Formula & Space group & Case & Method & Remark & Result \\
\hline
SrPd$_{3}$O$_{6}$ & Cmmm & T = 600 K & r2SCAN & - & κ$_{lat}$ (a axis) 16 W/m·K; b-direction phonon thermal conductivity k$_{ph}$ 14 W/m·K; lattice thermal conductivity along [001] 16 W/m·K \\
ErSb$_{2}$O$_{4}$Cl & P4/mmm & - & HSE06 & 4f levels left out & computed electronic band gap 1.76 eV \\
RhPoAt & C2/m & freestanding sheet, 1-layer-thick film & TASK & - & E$_{vac}$ − E$_{VBM}$ 4.66 eV \\
CaCdO$_{2}$ & R$\bar{3}$m & - & HSE06 & - & N$_{v}$*K* for holes (HSE06) 3.6; smallest eigenvalue of the HSE06 hole effective mass tensor 0.84 m₀; largest eigenvalue of the HSE06 hole effective mass tensor 1.61 m₀; min[E$_{VB1}$(k) − E$_{VB2}$(k)] for the top two valence bands near the VBM (HSE06) 0.00 eV; assured HSE06 complexity factor for holes 3.6; assured hole DOS mass m$_{dh}$ calculated with the HSE06 hybrid functional 2.37 m₀ \\
BaAl$_{2}$O(BO$_{3}$)$_{2}$ & R32 & oxygen monovacancy ($\mathrm{V_{O}}$), 18f site, fractional coordinates 0.03, 0.57, 0.93 & r2SCAN with HSE06 band edges & - & unpaired electron count at charge +2 0.00; unpaired electron count at charge 0 0.00; unpaired electron count at charge -1 1 \\
CoPt$_{3}$GeSi$_{3}$ & Pm & (010) in-plane biaxial strain of -2.4%, no out-of-plane cell relaxation & r2SCAN & - & N(E) within ~0.2 eV of E$_{F}$ 0.242 states/eV per atom; average in-plane normal stress (+ tensile, − compressive) -11.61 GPa \\
Cr$_{2}$Pt$_{9}$Ge & P4/mmm & - & r2SCAN & - & modulus of the Cr atomic spin moment with SO coupling 3.14 μ_B; total spin moment M$_{spin}$ with spin–orbit coupling (SOC) 6.35 μB per formula unit \\
CaMgZnAs$_{2}$ & P3m1 & - & r2SCAN & - & B$_{0}$ 59 GPa \\
Sm$_{2}$MgO$_{4}$ & Pbam & - & r2SCANh & 4f moments left out & magnetic moment 0.00 μB per atom \\
ordered Mg$_{0.125}$Zn$_{0.875}$O & Cm & - & r2SCAN & - & B$_{0}$ 147 GPa \\
FrLiF$_{2}$ & C2/c & - & r2SCAN & - & m$_{e}$*[010] 0.41 m₀; electron effective mass along an axis tilted 11 degrees from [101] 0.42 m₀; electron effective mass along an axis tilted 6 degrees from [10$\bar{1}$] 0.43 m₀ \\
ZnPb$_{3}$O$_{4}$ & Pmm2 & - & MS-PBEl & doubtful: it includes the strain energy of another functional's geometry & formation energy per atom -0.95 eV per atom \\